| formula | symmetry | functional | remark | formation energy [eV/atom] |
|---|---|---|---|---|
| Ta3TiC4 | Pm-3m, #221 | SCAN | doubtful: it includes the strain energy of another functional's geometry | -0.77 |
| Ba2MnIF5 | C2/m, #12 | DFT (r2SCAN) | - | -3.36 |
| TaP | P63/mmc | DFT (r2SCAN) | - | -0.92 |
| RbLuF4 | R-3m | DFT (r2SCAN) | - | -3.91 |
| BaInSn4 | P6/mmm | DFT (PBEsol) | - | -0.34 |
| LaRhAsO | P4/nmm | DFT (r2SCAN) | - | -2.17 |
| Li2In3 | P4/mmm, #123 | DFT (r2SCAN) | - | -0.28 |
| Sr4Cl7F | P-43m, #215 | DFT (PBEsol) | - | -2.67 |